DFT results

ordered Hg0.5Cd0.5Se [#156] was studied in r2SCAN+rVV10, where its phonon entropy at 50 K equals 23.6 J/(mol K), its phonon entropy at 100 K equals 45.8 J/(mol K), its phonon entropy at 200 K equals 75.8 J/(mol K), its phonon entropy at 298 K equals 94.8 J/(mol K), its phonon entropy at 600 K equals 129.0 J/(mol K) and its phonon entropy at 1000 K equals 154.4 J/(mol K).
Within r2SCAN+rVV10, Rb3OI [#194] is found to have a phonon entropy at 50 K of 64.0 J/(mol K), a phonon entropy at 100 K of 126.5 J/(mol K), a phonon entropy at 200 K of 202.5 J/(mol K), a phonon entropy at 298 K of 250.0 J/(mol K), a phonon entropy at 600 K of 336.0 J/(mol K) and a phonon entropy at 1000 K of 399.0 J/(mol K).